{"formula": "orthorhombic V5Ir", "sg": "Cmmm", "xc": "DFT (r2SCAN)", "volume of the unit cell (Z = 2) [Å³]": 158.9}
{"formula": "monoclinic Cu2Ga4P2Se3S", "sg": "C2", "xc": "hybrid DFT (HSE06)", "volume of the unit cell (24 atoms) [Å³]": 504.0, "volume per atom [Å³]": 21.00}